Simulation summary

HSE06+TS (on r2SCAN+rVV10's structures) predicts that orthorhombic CaO<sub>3</sub>Sn<sub>2</sub> in Pnma (scheme: MBD-FI, parts: layers) has an exfoliation energy in HSE06+TS of 38.6 meV/Å².

r2SCAN+rVV10 predicts that triclinic AgCl<sub>6</sub>LuTl<sub>2</sub> in P-1 has an energy of formation of -1.69 eV/atom.

r2SCAN+rVV10 gives orthorhombic La<sub>3</sub>SiTe<sub>2</sub> in Immm a shear modulus of 33.5 GPa, a Young's modulus of 84.5 GPa, a Poisson ratio of 0.26, a density of 5.91 g/cm³, a hydrostatic bulk modulus of 59.4 GPa and a universal anisotropy index of 1.7.

r2SCAN and HSE06 gives orthorhombic F<sub>5</sub>Pd<sub>2</sub>Rb in Imma an electronic permittivity of 2.81, an ionic permittivity of 3.51, a refractive index of 1.67, a birefringence of 0.078, a reflectance below the gap of 0.064 and an electronic polarisability of 11.7 Å³ per formula unit.

r2SCAN meta-GGA gives La2AlGe in P21/m a volume of 28.2 Å³/atom.

HSE06 hybrid DFT gives monoclinic Br<sub>2</sub>O<sub>2</sub>Pb<sub>2</sub>Sr in C2/m a calculated layer band gap of 3.97 eV.

r2SCAN meta-GGA predicts that the 121Sb nuclear gamma resonance (NGR) spectrum of hexagonal NiSbZr in P-6m2 has an isomer shift against InSb (Sb) of 2.89 mm/s, a quadrupole coupling (Sb) of -0.97 mm/s, a field gradient Vzz (Sb) of 2.22 ×10²¹ V/m² and a field gradient's asymmetry (Sb) of 0.00.

WC predicts that a (11-20) slab of hexagonal CsSbSn in P6<sub>3</sub>mc (9.0 Å thick layer) has a surface ionization energy of 3.00 eV.